First-principles data

Crystal  Symmetry  Case  Functional  Remark  Result  experiment
CuVO3F  P-1  -  r2SCAN meta-GGA  -  elastic modulus c11 231 GPa; elastic modulus c12 78.2 GPa; elastic modulus c13 100 GPa; elastic modulus c22 184 GPa; elastic modulus c23 80.5 GPa; elastic modulus c33 287 GPa  -
Hf2InP  R3m  -  r2SCAN meta-GGA  -  mean atoms-in-molecules (AIM) charge on Hf 1.40 e; mean atoms-in-molecules (AIM) charge on In -0.85 e; mean atoms-in-molecules (AIM) charge on P -1.96 e  -
YZnGe  P-6m2  -  r2SCAN meta-GGA  -  mean atoms-in-molecules (AIM) charge on Y 1.68 e; mean atoms-in-molecules (AIM) charge on Zn -0.46 e; mean atoms-in-molecules (AIM) charge on Ge -1.22 e  -
ScAl7N8  Cm  C-on-N substitution, 4b position, fractional coordinates 0.03, 0.26, 0.18, optimal growth conditions for forming the defect  r2SCAN with HSE06 band edges  further charges may be stable  energy of defect formation with the Fermi level at the gap centre 1.82 eV  -
C4H3CuI2N2  P212121  -  r2SCAN+rVV10  -  mean atoms-in-molecules (AIM) charge on Cu 0.46 e; mean atoms-in-molecules (AIM) charge on C 0.51 e; mean atoms-in-molecules (AIM) charge on N -1.28 e; mean atoms-in-molecules (AIM) charge on H 0.11 e; mean atoms-in-molecules (AIM) charge on I -0.14 e  -
Ba2GaNbO6  P63/mmc  K-on-Ba substitution  the study of a defect (r2SCAN, against HSE06's band edges, with one trapped carrier's self-interaction removed)  -  defect formation energy for a midgap Fermi level, minimized over the allowed atomic chemical potentials 0.02 eV  -
Sc4V23Ge24Sb  C2  (001) slab  r2SCAN meta-GGA  -  surface energy σ 1.48 J/m2  -
ZrTa2C2  R-3m  (01-18) slab  r2SCAN meta-GGA  -  work function φ 3.53 eV  -
Sr4SnSe5  I4  -  r2SCAN+rVV10  -  Sn 5s orbital occupancy per atom 1.9; band center ε_5s − E_VBM of occupied Sn states -5.33 eV; Sn 5p orbital occupancy per atom 1.7; Se 4p orbital occupancy per atom 5.2; band center ε_4p − E_VBM of occupied Se states -1.97 eV  -
MnRe3Ga4Si4  I4mm  -1.5% axial strain in the [110] direction  DFT (PBEsol)  -  lowest optical phonon frequency at Γ (imaginary shown as negative) 107.3 cm-1  -
Ba4GeP4  P-43n  -  HSE06 hybrid DFT  -  computed Eg (direct) 1.68 eV; computed band gap with SOC 1.65 eV  -
alpha-Bi2Ti4O11  -  -  HSE06 hybrid DFT  -  computed band-gap energy 3.60 eV  optical gap 3.24 eV (monoclinic, powder, UV-Vis diffuse reflectance)
Ba3AcMn2O8  Amm2  -  r2SCAN+U  -  electronic density of states at the Fermi level N(EF) 0.040 per eV per atom  -
Pb3Si4C5  P3m1  -  DFT (PBEsol)  -  E_form 1.00 eV atom⁻¹  -
Cr5B3  I4/mcm  -  PBE0  -  μ_spin(Cr) 2.22 μB  -
TiWGe2Si2  F222  -  PET-MAD-S 1.6 (machine-learned potential)  -  average volume per atom 14.4 Å³/atom  -